We ran HSE06 + spin-orbit coupling on the InAs1−xPx (x = 0.25)/InAs interface on a (001) InAs0.75P0.25 substrate and found that its ΔE_c (InAs relative to InAs0.75P0.25) is -0.115 eV, its ΔE_v (InAs0.75P0.25 relative to InAs) is -0.121 eV, its computed band gap E_g of InAs0.75P0.25 is 0.544 eV and its computed band gap E_g of InAs is 0.308 eV. When the In0.75Ga0.25As0.25Sb0.75/In0.1875Al0.3125Ga0.5Sb interface on a (001) InAs substrate is calculated with HSE06 + spin-orbit coupling, the ΔE_c (In0.1875Al0.3125Ga0.5Sb relative to In0.75Ga0.25As0.25Sb0.75) is 0.699 eV, the ΔE_v (In0.75Ga0.25As0.25Sb0.75 relative to In0.1875Al0.3125Ga0.5Sb) is 0.113 eV, the computed band gap E_g of In0.75Ga0.25As0.25Sb0.75 is 0.110 eV and the computed band gap E_g of In0.1875Al0.3125Ga0.5Sb is 0.923 eV. We ran HSE06 + spin-orbit coupling on Si0.59375Ge0.40625/Ge on Ge(001) and found that its ΔE_c (Ge relative to Si0.59375Ge0.40625) is 0.432 eV, its ΔE_v (Si0.59375Ge0.40625 relative to Ge) is -0.330 eV, its computed band gap E_g of Si0.59375Ge0.40625 is 0.614 eV and its computed band gap E_g of Ge is 0.716 eV. When the AlAs/AlP interface on a (001) AlAs0.3125P0.6875 substrate is calculated with HSE06 + spin-orbit coupling, the ΔE_c (AlP relative to AlAs) is -0.232 eV, the ΔE_v (AlAs relative to AlP) is 0.586 eV, the computed band gap E_g of AlAs is 1.77 eV and the computed band gap E_g of AlP is 2.13 eV. When the InxAl1−xP (x = 0.4375)/ZnxMg1−xSe (x = 0.8125) interface on a (110) Zn0.8125Mg0.1875Se substrate is calculated with HSE06 + spin-orbit coupling (remark: this method failed a lab check: barrier for electrons), the ΔE_c (Zn0.8125Mg0.1875Se relative to In0.4375Al0.5625P) is -0.097 eV. When In0.125Al0.875As0.0625Sb0.9375/In0.0625Al0.25Ga0.6875As0.375Sb0.625 on GaSb(110) is calculated with HSE06 + spin-orbit coupling, the ΔE_c (In0.0625Al0.25Ga0.6875As0.375Sb0.625 relative to In0.125Al0.875As0.0625Sb0.9375) is -0.671 eV, the ΔE_v (In0.125Al0.875As0.0625Sb0.9375 relative to In0.0625Al0.25Ga0.6875As0.375Sb0.625) is -0.116 eV, the computed band gap E_g of In0.125Al0.875As0.0625Sb0.9375 is 1.324 eV and the computed band gap E_g of In0.0625Al0.25Ga0.6875As0.375Sb0.625 is 0.538 eV. When the AlSb/AlxGa1−xSb (x = 0.875) interface on a (001) GaSb substrate is calculated with HSE06 + spin-orbit coupling, the ΔE_c (Al0.875Ga0.125Sb relative to AlSb) is -0.003 eV, the ΔE_v (AlSb relative to Al0.875Ga0.125Sb) is -0.059 eV, the computed band gap E_g of AlSb is 1.456 eV and the computed band gap E_g of Al0.875Ga0.125Sb is 1.394 eV. We ran HSE06 + spin-orbit coupling on the Cd0.9375Mg0.0625Se0.4375Te0.5625/Cd0.25Mg0.75S0.1875Te0.8125 interface on a (001) Zn0.625Cd0.375Te substrate and found that its ΔE_c (Cd0.25Mg0.75S0.1875Te0.8125 relative to Cd0.9375Mg0.0625Se0.4375Te0.5625) is 0.765 eV, its ΔE_v (Cd0.9375Mg0.0625Se0.4375Te0.5625 relative to Cd0.25Mg0.75S0.1875Te0.8125) is 0.337 eV, its computed band gap E_g of Cd0.9375Mg0.0625Se0.4375Te0.5625 is 1.233 eV and its computed band gap E_g of Cd0.25Mg0.75S0.1875Te0.8125 is 2.335 eV. When the AlAs1−xSbx (x = 0.4375)/GaAs1−xSbx (x = 0.1875) interface on a (001) GaP0.375Sb0.625 substrate is calculated with HSE06 + spin-orbit coupling, the ΔE_c (GaAs0.8125Sb0.1875 relative to AlAs0.5625Sb0.4375) is -0.538 eV, the ΔE_v (AlAs0.5625Sb0.4375 relative to GaAs0.8125Sb0.1875) is -0.354 eV, the computed band gap E_g of AlAs0.5625Sb0.4375 is 1.554 eV and the computed band gap E_g of GaAs0.8125Sb0.1875 is 0.663 eV. We ran HSE06 + spin-orbit coupling on the InAs1−xPx (x = 0.6875)/InP interface on a (001) InP substrate and found that its ΔE_c (InP relative to InAs0.3125P0.6875) is 0.148 eV, its ΔE_v (InAs0.3125P0.6875 relative to InP) is 0.216 eV, its computed band gap E_g of InAs0.3125P0.6875 is 1.020 eV and its computed band gap E_g of InP is 1.384 eV. When the InP/InxAl1−xAs (x = 0.6875) interface on a (001) In0.375Ga0.625As substrate is calculated with HSE06 + spin-orbit coupling, the ΔE_c (In0.6875Al0.3125As relative to InP) is -0.0265 eV, the ΔE_v (InP relative to In0.6875Al0.3125As) is -0.354 eV, the computed band gap E_g of InP is 1.40 eV and the computed band gap E_g of In0.6875Al0.3125As is 1.02 eV. When the Si1−xGex (x = 0.5625)/Si0.4375Ge0.4375Sn0.125 interface on a (001) Ge substrate is calculated with HSE06 + spin-orbit coupling, the ΔE_c (Si0.4375Ge0.4375Sn0.125 relative to Si0.4375Ge0.5625) is 0.180 eV, the ΔE_v (Si0.4375Ge0.5625 relative to Si0.4375Ge0.4375Sn0.125) is -0.110 eV, the computed band gap E_g of Si0.4375Ge0.5625 is 0.699 eV and the computed band gap E_g of Si0.4375Ge0.4375Sn0.125 is 0.770 eV. We ran HSE06 + spin-orbit coupling on the InxAl1−xAs (x = 0.625)/AlAs1−xSbx (x = 0.1875) interface on a (001) In0.3125Al0.6875As substrate and found that its ΔE_c (AlAs0.8125Sb0.1875 relative to In0.625Al0.375As) is 0.293 eV, its ΔE_v (In0.625Al0.375As relative to AlAs0.8125Sb0.1875) is 0.135 eV, its computed band gap E_g of In0.625Al0.375As is 1.17 eV and its computed band gap E_g of AlAs0.8125Sb0.1875 is 1.60 eV. We ran HSE06 + spin-orbit coupling on the InAs/AlAs1−xSbx (x = 0.8125) interface on a (110) InAs substrate and found that its ΔE_c (AlAs0.1875Sb0.8125 relative to InAs) is 1.32 eV, its ΔE_v (InAs relative to AlAs0.1875Sb0.8125) is -0.123 eV, its computed band gap E_g of InAs is 0.300 eV and its computed band gap E_g of AlAs0.1875Sb0.8125 is 1.50 eV. We ran HSE06 + spin-orbit coupling on the InxAl1−xAs (x = 0.6875)/In0.5Al0.1875Ga0.3125As interface on a (001) In0.6875Al0.3125As substrate and found that its ΔE_c (In0.5Al0.1875Ga0.3125As relative to In0.6875Al0.3125As) is -0.0849 eV, its ΔE_v (In0.6875Al0.3125As relative to In0.5Al0.1875Ga0.3125As) is -0.0976 eV, its computed band gap E_g of In0.6875Al0.3125As is 0.980 eV and its computed band gap E_g of In0.5Al0.1875Ga0.3125As is 0.798 eV. We ran HSE06 + spin-orbit coupling on the Al0.1875Ga0.8125As0.8125P0.1875/ZnSe interface on a (110) Ge substrate (remark: this method failed a lab check: barrier for electrons) and found that its ΔE_c (ZnSe relative to Al0.1875Ga0.8125As0.8125P0.1875) is -0.167 eV. We ran HSE06 + spin-orbit coupling on the In0.375Ga0.625As0.375Sb0.625/Al0.4375Ga0.5625As0.125Sb0.875 interface on a (001) InAs substrate and found that its ΔE_c (Al0.4375Ga0.5625As0.125Sb0.875 relative to In0.375Ga0.625As0.375Sb0.625) is 0.720 eV, its ΔE_v (In0.375Ga0.625As0.375Sb0.625 relative to Al0.4375Ga0.5625As0.125Sb0.875) is 0.084 eV, its computed band gap E_g of In0.375Ga0.625As0.375Sb0.625 is 0.310 eV and its computed band gap E_g of Al0.4375Ga0.5625As0.125Sb0.875 is 1.114 eV. When the ZnxCd1−xSe (x = 0.25)/CdxMg1−xSe (x = 0.1875) interface on a (001) Zn0.25Cd0.75Se substrate is calculated with HSE06 + spin-orbit coupling, the ΔE_c (Cd0.1875Mg0.8125Se relative to Zn0.25Cd0.75Se) is 0.818 eV, the ΔE_v (Zn0.25Cd0.75Se relative to Cd0.1875Mg0.8125Se) is 0.646 eV, the computed band gap E_g of Zn0.25Cd0.75Se is 1.54 eV and the computed band gap E_g of Cd0.1875Mg0.8125Se is 3.00 eV. We ran a dielectric-dependent hybrid + spin-orbit coupling on CaSnO3/PbSnO3 on KTaO3(001) (remark: this method failed a lab check: barrier for electrons) and found that its ΔE_c (PbSnO3 relative to CaSnO3) is -0.476 eV. When the InxGa1−xAs (x = 0.4375)/InxAl1−xP (x = 0.5625) interface on a (001) In0.375Ga0.625As substrate is calculated with HSE06 + spin-orbit coupling, the ΔE_c (In0.5625Al0.4375P relative to In0.4375Ga0.5625As) is 0.634 eV, the ΔE_v (In0.4375Ga0.5625As relative to In0.5625Al0.4375P) is 0.618 eV, the computed band gap E_g of In0.4375Ga0.5625As is 0.723 eV and the computed band gap E_g of In0.5625Al0.4375P is 1.97 eV. We ran a dielectric-dependent hybrid + spin-orbit coupling on the BiAlxSc1−xO3 (x = 0.5)/Ba0.5Ca0.5Hf0.25Ti0.75O3 interface on a (001) BiAl0.5Sc0.5O3 substrate (remark: this method failed a lab check: barrier for electrons) and found that its ΔE_c (Ba0.5Ca0.5Hf0.25Ti0.75O3 relative to BiAl0.5Sc0.5O3) is -0.801 eV. We ran HSE06 + spin-orbit coupling on Si0.9375Ge0.0625/Si0.4375Ge0.5Sn0.0625 on Si0.625Ge0.375(001) and found that its ΔE_c (Si0.4375Ge0.5Sn0.0625 relative to Si0.9375Ge0.0625) is 0.349 eV, its ΔE_v (Si0.9375Ge0.0625 relative to Si0.4375Ge0.5Sn0.0625) is -0.516 eV, its computed band gap E_g of Si0.9375Ge0.0625 is 0.892 eV and its computed band gap E_g of Si0.4375Ge0.5Sn0.0625 is 0.726 eV. When the ZnTe/MgSe1−xTex (x = 0.1875) interface on a (001) GaSb substrate is calculated with HSE06 + spin-orbit coupling, the ΔE_c (MgSe0.8125Te0.1875 relative to ZnTe) is -0.246 eV, the ΔE_v (ZnTe relative to MgSe0.8125Te0.1875) is 1.248 eV, the computed band gap E_g of ZnTe is 1.959 eV and the computed band gap E_g of MgSe0.8125Te0.1875 is 2.961 eV. When Al0.6875Ga0.3125Sb/GaAs0.0625Sb0.9375 on GaSb(001) is calculated with HSE06 + spin-orbit coupling, the ΔE_c (GaAs0.0625Sb0.9375 relative to Al0.6875Ga0.3125Sb) is -0.548 eV, the ΔE_v (Al0.6875Ga0.3125Sb relative to GaAs0.0625Sb0.9375) is -0.288 eV, the computed band gap E_g of Al0.6875Ga0.3125Sb is 1.335 eV and the computed band gap E_g of GaAs0.0625Sb0.9375 is 0.500 eV. We ran HSE06 + spin-orbit coupling on the InxAl1−xSb (x = 0.625)/InSb interface on a (001) InSb substrate and found that its ΔE_c (InSb relative to In0.625Al0.375Sb) is -0.379 eV, its ΔE_v (In0.625Al0.375Sb relative to InSb) is -0.0729 eV, its computed band gap E_g of In0.625Al0.375Sb is 0.528 eV and its computed band gap E_g of InSb is 0.0771 eV. When the In0.5Al0.3125Ga0.1875P/AlxGa1−xAs (x = 0.4375) interface on a (001) GaAs substrate is calculated with HSE06 + spin-orbit coupling, the ΔE_c (Al0.4375Ga0.5625As relative to In0.5Al0.3125Ga0.1875P) is 0.140 eV, the ΔE_v (In0.5Al0.3125Ga0.1875P relative to Al0.4375Ga0.5625As) is -0.423 eV, the computed band gap E_g of In0.5Al0.3125Ga0.1875P is 2.198 eV and the computed band gap E_g of Al0.4375Ga0.5625As is 1.916 eV. When the GaAs/In0.5625Ga0.4375As0.0625P0.9375 interface on a (001) GaAs substrate is calculated with HSE06 + spin-orbit coupling, the ΔE_c (In0.5625Ga0.4375As0.0625P0.9375 relative to GaAs) is 0.071 eV, the ΔE_v (GaAs relative to In0.5625Ga0.4375As0.0625P0.9375) is 0.391 eV, the computed band gap E_g of GaAs is 1.304 eV and the computed band gap E_g of In0.5625Ga0.4375As0.0625P0.9375 is 1.766 eV. When the NaSbO3/NaTaxNb1−xO3 (x = 0.5) interface on a (001) NaTa0.5Nb0.5O3 substrate is calculated with a dielectric-dependent hybrid + spin-orbit coupling (remark: this method failed a lab check: barrier for electrons), the ΔE_c (NaTa0.5Nb0.5O3 relative to NaSbO3) is 1.000 eV. We ran a dielectric-dependent hybrid + spin-orbit coupling on the PbHfxSn1−xO3 (x = 0.25)/KTaxNb1−xO3 (x = 0.25) interface on a (001) KTa0.25Nb0.75O3 substrate (remark: this method failed a lab check: barrier for electrons) and found that its ΔE_c (KTa0.25Nb0.75O3 relative to PbHf0.25Sn0.75O3) is -0.834 eV. We ran HSE06 + spin-orbit coupling on the InxAl1−xAs (x = 0.875)/AlAs1−xSbx (x = 0.75) interface on a (001) In0.875Al0.125As substrate and found that its ΔE_c (AlAs0.25Sb0.75 relative to In0.875Al0.125As) is 1.07 eV, its ΔE_v (In0.875Al0.125As relative to AlAs0.25Sb0.75) is -0.165 eV, its computed band gap E_g of In0.875Al0.125As is 0.567 eV and its computed band gap E_g of AlAs0.25Sb0.75 is 1.47 eV. We ran HSE06 + spin-orbit coupling on In0.5Ga0.5As/InP on In0.6875Al0.3125As(110) and found that its ΔE_c (InP relative to In0.5Ga0.5As) is 0.319 eV, its ΔE_v (In0.5Ga0.5As relative to InP) is 0.434 eV, its computed band gap E_g of In0.5Ga0.5As is 0.463 eV and its computed band gap E_g of InP is 1.216 eV. We ran HSE06 + spin-orbit coupling on the InxGa1−xP (x = 0.6875)/In0.75Al0.25As0.25P0.75 interface on a (001) GaAs substrate and found that its ΔE_c (In0.75Al0.25As0.25P0.75 relative to In0.6875Ga0.3125P) is 0.096 eV, its ΔE_v (In0.6875Ga0.3125P relative to In0.75Al0.25As0.25P0.75) is -0.073 eV, its computed band gap E_g of In0.6875Ga0.3125P is 1.670 eV and its computed band gap E_g of In0.75Al0.25As0.25P0.75 is 1.694 eV.